First-principles data

P63/mmc Mo2GaC(0001) on Pm-3m PrCd(111); r2SCAN+rVV10; work of separation: 3.17 J/m²; shortest distance across: 2.88 Å; contact potential: 0.97 eV
K2Mn(SeO3)2 (space group R-3m); r2SCAN+U; quadrupole coupling size (Mn): 8.12 MHz; highest NQR line (Mn): 2.44 MHz; field gradient Vzz (Se): -34.3 ×10²¹ V/m²; field gradient's asymmetry (Se): 0.00; field gradient Vzz (O): 13.4 ×10²¹ V/m²; field gradient's asymmetry (O): 0.06
Co6 Ga6 Mg1 (space group Immm); r2SCAN; volume: 13.4 Å³/atom
F6 Mg1 Ti1 (space group Fm-3m); MACE-MPA-0 (machine-learned potential); shear modulus (Hill average): 37.14 GPa; Young's modulus (Hill average): 95.37 GPa; elastic constant C11: 170.6 GPa; elastic constant C12: 24.98 GPa; elastic constant C44: 22.82 GPa; Poisson's ratio (Hill average): 0.284
α-Zn₃(PO₄)₂; r2SCAN; rms displacement along one axis at 0 K (Zn): 0.046 Å; rms displacement along one axis at 0 K (P): 0.042 Å; rms displacement along one axis at 0 K (O): 0.061 Å
Ac1 B1 Ge1 O5 (space group P3₁21); r2SCAN; field gradient Vzz (Ac): -39.6 ×10²¹ V/m²; field gradient's asymmetry (Ac): 0.37; field gradient Vzz (Ge): -10.4 ×10²¹ V/m²; field gradient's asymmetry (Ge): 0.93; quadrupole coupling size (Ge): 49.1 MHz; highest NQR line (Ge): 7.59 MHz
F8 Pu2 Ti1 (space group C2/m); r2SCAN+U; largest spin moment within a sphere: 4.49 μB
Ca1 Ga12 Pd6 (space group R-3m); r2SCAN; nearest neighbours (Ga–Ga): 2.49 Å; nearest neighbours (Pd–Ga): 2.50 Å; nearest neighbours (Ca–Ga): 3.20 Å
Hf2 Pd3 Zr1 (space group Cmmm); r2SCAN; mean Bader basin volume (Hf): 14.1 Å³; mean Bader basin volume (Zr): 15.4 Å³; mean Bader basin volume (Pd): 22.2 Å³
LiAgPbBr4 (space group Imma); r2SCAN+rVV10 shifted to the HSE06 gap; refractive index at 589 nm (along a): 2.12; refractive index at 589 nm (along b): 2.18; refractive index at 589 nm (along c): 2.14
Mo6 Nb1 Ta5 (space group Immm), biaxially strained by -4.5% in the (100) plane; PBEsol; volume: 15.6 Å³/atom
Hf3Ti2In4 (space group C2/m); r2SCAN; sizes of spin moments (with spin-orbit coupling, Ti): 0.96 μB
Gd4PdCd (space group F-43m); r2SCAN; field gradient Vzz (Pd): 13.8 ×10²¹ V/m²; field gradient's asymmetry (Pd): 0.48; quadrupole coupling size (Pd): 220 MHz; highest NQR line (Pd): 63.3 MHz; field gradient Vzz (Cd): 3.09 ×10²¹ V/m²; field gradient's asymmetry (Cd): 0.72
ordered Ta₀.₅Nb₁.₅Ga (space group Cmmm); r2SCAN; absorption of a small sphere in water (400 to 700 nm): 11 μm²/μm³; absorption of a small sphere in water (700 to 1350 nm): 4.2 μm²/μm³
Hf1 Nb2 Zn6 (space group R-3m); r2SCAN; nearest neighbours (Zn–Zn): 2.44 Å; nearest neighbours (Nb–Zn): 2.85 Å; nearest neighbours (Hf–Zn): 2.87 Å
NS (space group P21/c), at 3 GPa; rVV10 (remark: doubtful: a label or description may not fit the structure that was computed); calculated band gap: 1.53 eV